Simulation summary

According to r²SCAN, NiIr$_{3}$Si$_{2}$ (P$\bar{4}$m2, No. 115) has a bulk modulus of 249 GPa.

At the HSE level, SrLa$_{2}$Se$_{4}$ (I$\bar{4}$2d, No. 122) shows a calculated least direct gap of 2.64 eV, a calculated band gap with spin-orbit coupling of 2.48 eV and a calculated least direct gap with spin-orbit coupling of 2.48 eV.

At the r²SCAN+rVV10 level, CH$_{5}$N$_{3}$ (P2$_{1}$2$_{1}$2$_{1}$, No. 19) shows an electrons per atom (filled shells, C 2p) of 2.0, a band centre from the valence band top (filled shells, C 2p) of -4.14 eV, an electrons per atom (filled shells, H 1s) of 0.5, a band centre from the valence band top (filled shells, H 1s) of -7.73 eV, an electrons per atom (filled shells, N 2p) of 4.1 and a band centre from the valence band top (filled shells, N 2p) of -4.69 eV.

At the revTPSS level, Sc$_{2}$CuAl$_{3}$ (P3m1, No. 156) (remark: doubtful: it includes the strain energy of another functional's geometry) shows a formation energy of -0.4 eV per atom.

According to LDA, RbCaSbCl$_{6}$ (P312, No. 149) (remark: doubtful: it relaxed to a cell whose proportions differ from the given one's by over 8%) has a formation energy of -1.9 eV per atom.

According to r²SCAN+rVV10, GeSb$_{2}$Te$_{4}$ (0001) (R$\bar{3}$m)/TiO$_{2}$ (101) (I4$_{1}$/amd) has a work of separation of 0.27 J/m², a shortest distance across of 3.03 Å and an interface dipole of -0.55 eV.

At the r²SCAN level, the (100) surface of OsSbS (P2$_{1}$/c, No. 14) (S-terminated, with Os beneath) shows a work function of 4.9 eV.

At the r²SCAN+rVV10 level, HfS$_{2}$I$_{2}$ (C2/m, No. 12) shows a cohesive energy of 4.20 eV/atom, a density of 5.31 g/cm³ and a formation energy with spin-orbit coupling of -1.036 eV/atom.

According to r²SCAN+U, NiAu$_{2}$GaO$_{6}$ (C2/c, No. 15) has a Neel temperature of 26 K, a mean field temperature of 43 K, a Curie Weiss temperature of -16 K, a magnon bandwidth of 29 meV, a fastest magnon speed of 9.3 km/s and a slowest magnon speed of 4.7 km/s.

According to r²SCAN+D3(BJ), K2In2Si3GeO12 (P1) (remark: doubtful) has a hole mass (harmonic mean over directions) of 3.311 m_e.

At the PET-OMat-S (machine-learned potential) level, EuHCl (europium hydride chloride) (P4/nmm, No. 129) shows a bulk modulus of 38 GPa.

At the SevenNet-0 (machine-learned potential) level, NdCoSi$_{3}$ (I4mm, No. 107) shows a lowest optical phonon at the zone centre (negative if imaginary) of 96.49 cm⁻¹.

According to HSE06 + SOC, p-type carriers in Al$_{2}$S$_{3}$ (aluminium sulfide) (I4$_{1}$/amd, No. 141) has a highest power factor over relaxation time (300 K) of 15 ×10¹⁰ W/(m K² s), a highest power factor over relaxation time (600 K) of 21 ×10¹⁰ W/(m K² s) and a highest power factor over relaxation time (900 K) of 23 ×10¹⁰ W/(m K² s).

At the r²SCAN level, YPO (Pnma, No. 62) shows a states at the Fermi level of 0.002 per eV per atom.

At the r²SCAN level, CuCoSiS$_{4}$ (Imma, No. 74) shows a calculated band gap of 0.7 eV.

At the r²SCAN+rVV10 level, Ca$_{4}$BiNTe (Cmcm, No. 63) shows a calculated least direct gap of 1.31 eV and a calculated band gap with spin-orbit coupling of 0.57 eV.

According to PBEsol+U, LN-type zinc metatitanate has a mean electronic relative permittivity of 5.464, a long-wavelength refractive index (mean over directions) of 2.337 and a birefringence (extraordinary less ordinary index) of -0.114.

At the r²SCAN with HSE06's shift level, amorphous Si39Ca27B21Al13 oxynitride with 34% N (remark: a learned potential made the glass) shows a calculated Tauc gap of 5.041 eV and a refractive index at 633 nm of 1.730.

At the r²SCAN+U level, RbFe(HPO$_{3}$)$_{2}$ (P6$_{3}$mc, No. 186) shows an electrons per atom (filled shells, P 3p) of 1.5, a band centre from the valence band top (filled shells, P 3p) of -5.36 eV, an electrons per atom (filled shells, O 2p) of 5.1 and a band centre from the valence band top (filled shells, O 2p) of -2.77 eV.

According to SevenNet-l3i5 (machine-learned potential), Cu$_{2}$CdGeTe$_{4}$ (Ama2, No. 40) has a shear modulus (Hill average) of 15.62 GPa, a Young's modulus (Hill average) of 41.96 GPa, a Poisson's ratio (Hill average) of 0.343, a longitudinal speed of sound in a polycrystal of 3.358 km/s, a transverse speed of sound in a polycrystal of 1.642 km/s and an elastic Debye temperature of 177.8 K.

According to Boltzmann equation in r²SCAN+rVV10, Ba2W2N5 (C2/m) has a share of the lattice thermal conductivity that is tunnelling between modes at 300 K by the Boltzmann equation in r2SCAN of 9.18 % and a mean width of the phonons, as a share of their frequency, at 300 K by the Boltzmann equation in r2SCAN of 3.25 %.

According to r²SCAN, LaPdP (P63/mmc) has a mean interband ε2 from 800 to 2500 nm of 4.9.

According to HSE, rock-salt SrTe (Fm-3m) has a net magnetic moment of 0.0 μB per atom.

At the r²SCAN level, wurtzite BAs (P63mc) shows a largest shear thickness coupling k2 of 0.3 %, a largest clamped film e31f of 0.21 C/m² and a largest harvesting figure of 0.57 GPa.